DFT results

At the r²SCAN level, 3R-AgScO2 shows a mass density of 5.57 g/cc, a formation energy with respect to competing phases of -31 meV/atom and an energy of cohesion of 5.63 eV atom⁻¹.

According to r²SCAN, Na2Mn3S4 (space group No. 21) has a mass density of 2.63 g/cc and an energy of cohesion of 3.81 eV atom⁻¹.

At the r²SCAN level, Be7BP3 (space group I213) shows a mass density of 2.22 g/cc and an energy of cohesion of 4.07 eV atom⁻¹.

At the r2SCAN+U level, hübnerite (manganese(II) tungstate) shows a mass density of 7.23 g/cc and a formation energy with respect to competing phases of -96 meV/atom. In experiments on it, the density is 7.12 g/cm³ (huebnerite).

At the r²SCAN level, Na2Ta4W5H11 (space group No. 107) shows a mass density of 12.17 g/cc, an energy of cohesion of 4.57 eV atom⁻¹ and a total DOS at the Fermi energy of 0.23 per eV per atom.

According to PBEsol, Th4Ni3Rh (space group No. 11) has a mass density of 11.92 g/cc and a total DOS at the Fermi energy of 0.92 per eV per atom.

At the PBEsol level, CsRh3PbS2 (space group No. 166) shows a mass density of 6.55 g/cc and a total DOS at the Fermi energy of 0.68 per eV per atom.

According to r2SCAN+rVV10, Fe3VS4 (space group P63mc) has a mass density of 4.88 g/cc, a formation energy with respect to competing phases of 10 meV/atom and an energy of cohesion of 4.73 eV atom⁻¹.

At the PBE level, YFe2Si2 (space group I4/mmm) shows a mass density of 5.71 g/cc, a formation energy with respect to competing phases of -65 meV/atom, an energy of cohesion of 5.31 eV atom⁻¹ and a total DOS at the Fermi energy of 0.92 per eV per atom.

According to r²SCAN, TiAuGa (space group No. 216) has a mass density of 9.44 g/cc, a formation energy with respect to competing phases of 12 meV/atom and an energy of cohesion of 4.10 eV atom⁻¹.

According to r²SCAN, Ti2NbMoN4 (space group No. 65) has a mass density of 7.089 g/cc, an average nearest-neighbour interatomic distance of 2.146 angstrom, an a-axis length of 6.062 angstrom, a cell length b of 8.604 angstrom, a lattice constant c of 3.060 angstrom and an avg. NN distance at the Mo site (6 neighbors) of 2.161 angstrom.

At the r²SCAN level, Ti3SnH (space group No. 123) shows a mass density of 6.02 g/cc, a formation energy with respect to competing phases of -33 meV/atom and a total DOS at the Fermi energy of 0.60 per eV per atom.

According to PBEsol, scheelite-type NaO4Re has a mass density of 5.427 g/cc and an a-axis length of 5.381 angstrom. In the lab, it shows a density of 5.24 g/cm³ and a = 5.36, c = 11.72 Å (scheelite type).

According to r²SCAN, LiMo2Al5 (space group No. 123) has a mass density of 4.75 g/cc, a formation energy with respect to competing phases of 45 meV/atom, an energy of cohesion of 4.13 eV atom⁻¹ and a total DOS at the Fermi energy of 0.09 per eV per atom.

At the r²SCAN level, Zn4B6O13 (space group I-43m) shows a mass density of 4.27 g/cc, a formation energy with respect to competing phases of -39 meV/atom and an energy of cohesion of 5.78 eV atom⁻¹.

At the PBE level, AgRuF6 (space group R-3) shows a mass density of 3.92 g/cc, a formation energy with respect to competing phases of -110 meV/atom and an energy of cohesion of 3.67 eV atom⁻¹.